Computed values

formula & symmetry & system & functional & remark & result \\
\hline
In$_2$PtSc & Cmcm & - & r2SCAN meta-GGA & - & electrons per atom (filled shells, Sc 3d) 1.7; band centre from the Fermi level (filled shells, Sc 3d) -1.93 eV; electrons per atom (filled shells, Pt 5d) 9.0; band centre from the Fermi level (filled shells, Pt 5d) -3.67 eV; electrons per atom (filled shells, In 5s) 1.1; band centre from the Fermi level (filled shells, In 5s) -6.30 eV \\
Bi$_3$In$_2$Sn & P2$_1$/m & - & r²SCAN+rVV10 & - & field gradient Vzz (Sn) 9.39 ×10²¹ V/m²; field gradient's asymmetry (Sn) 0.74 \\
C$_2$H$_3$KN$_{10}$O$_3$ & P2$_1$/c & - & r²SCAN+rVV10 & - & energy above hull 454 meV/atom; cohesive energy 4.36 eV/atom; density 1.98 g/cm³ \\
AuNa$_2$Sb & Cmcm & - & r²SCAN+rVV10 & - & mean on site force constant (Na) 27 N/m; mean on site force constant (Au) 82 N/m; mean on site force constant (Sb) 105 N/m \\
Cs2TlVSe4 & I-42m & at 0.5 GPa & DFT (PBEsol) & - & static dielectric constant 12 \\
O$_5$V$_2$ & Pbam & - & r2SCAN meta-GGA & - & distance to the next valence band 0.18 eV \\
rock-salt InN & Fm$\bar{3}$m & - & DFT (PBEsol) & - & density of states within about 0.4 eV of the Fermi level 0.100 states/eV per atom \\
La2Cu3GaGe4 & P-4m2 & - & r2SCAN meta-GGA & - & field gradient Vzz (La) 4.93 ×10²¹ V/m²; field gradient's asymmetry (La) 0.69; quadrupole coupling size (La) 24.6 MHz; highest NQR line (La) 5.00 MHz; field gradient Vzz (Ga) -4.63 ×10²¹ V/m²; field gradient's asymmetry (Ga) 0.00 \\
L12 FeNi$_3$ & Pm$\bar{3}$m & Mn as a dilute alloying solute & r2SCAN meta-GGA & it replaces Fe; with a chemical potential of -0.51 eV for the replaced atom & heat of solution from its element -0.94 eV \\
Ge$_3$SSe$_2$ & C2/c & - & BEEF-vdW & doubtful: the gap is so narrow that the bands may be inverted & hole mass (harmonic mean over directions) 0.059 m_e \\
CaO$_6$PdTe & P$\bar{3}$1c & conduction electrons & r²SCAN + spin-orbit coupling & The electrons are so heavy that they may hop rather than move in bands, which the calculation assumes & Seebeck coefficient at 600 K (doping 1e+18 per cm³) -829 μV/K; Seebeck coefficient at 600 K (doping 1e+19 per cm³) -630 μV/K; Seebeck coefficient at 600 K (doping 1e+20 per cm³) -432 μV/K; Seebeck coefficient at 600 K (doping 1e+21 per cm³) -230 μV/K \\
AlCdSbTe & R3m & - & r²SCAN and r²SCAN+rVV10 & - & electronic permittivity 8.96; ionic permittivity 2.24; refractive index 2.99; birefringence 0.060; reflectance below the gap 0.249; electronic polarisability 21.9 Å³ per formula unit \\